Within r2SCAN+rVV10, orthorhombic cesium manganese titanium selenide Cs$_{2}$MnTiSe$_{4}$ [Fddd] (at 300 K) is found to have a median v$_{g}$ (heat carriers, highest-κ direction) of 1.5 km/s and a median τ$_{ph}$ (heat carriers, highest-κ direction) of 2.5 ps.

trigonal calcium bismuth selenide Ca$_{2}$Bi$_{2}$Se$_{5}$ [P-3m1] (at 300 K) was studied in r2SCAN+rVV10, where its median v$_{g}$ (heat carriers, highest-κ direction) equals 1.3 km/s and its median τ$_{ph}$ (heat carriers, highest-κ direction) equals 12 ps.

Within r²SCAN, orthorhombic La$_{2}$(CN$_{2}$)NCl [Cmmm] (at 600 K) is found to have a median v$_{g}$ of heat-carrying phonons along the direction of lowest κ of 1.7 km/s and a median phonon lifetime (heat-carrying modes, minimum-κ direction) of 4.3 ps.

tetragonal SrB$_{2}$C$_{2}$ [I4/mcm] (at 300 K) was studied in r²SCAN, where its median v$_{g}$ of heat-carrying phonons along the direction of lowest κ equals 3.7 km/s and its median phonon lifetime (heat-carrying modes, minimum-κ direction) equals 33 ps.

Within r²SCAN, sillimanite (Al$_{2}$SiO$_{5}$) (at 300 K) is found to have a median v$_{g}$ of heat-carrying phonons along the direction of lowest κ of 3.0 km/s and a median phonon lifetime (heat-carrying modes, minimum-κ direction) of 14 ps.

Within r2SCAN+rVV10, monoclinic cobalt vanadium sulfide CoV$_{2}$S$_{6}$ [C2/m] (at 300 K) is found to have a median v$_{g}$ (heat carriers, highest-κ direction) of 2.7 km/s and a median τ$_{ph}$ (heat carriers, highest-κ direction) of 12 ps.

Within r2SCAN+rVV10, rhombohedral strontium chromium selenide SrCr$_{4}$Se$_{8}$ [R-3m] (at 300 K) is found to have a median v$_{g}$ of heat-carrying phonons along the direction of lowest κ of 1.1 km/s and a median phonon lifetime (heat-carrying modes, minimum-κ direction) of 26 ps.

Within r²SCAN, RbAsO2 [Pbcm] (at 300 K) is found to have a median v$_{g}$ of heat-carrying phonons along the direction of lowest κ of 1.2 km/s and a median phonon lifetime (heat-carrying modes, minimum-κ direction) of 11 ps.